Calculated properties

formula	symmetry	theory	result
Al2Ni3Y	Cmmm, orthorhombic	PET-OMat-S (machine-learned potential)	unit cell volume 179.3 Å³; number of atoms in the cell 12
CSi5	Cmc21, orthorhombic	DFT-PBEsol	volume of the conventional unit cell (24 atoms) 423.2 Å³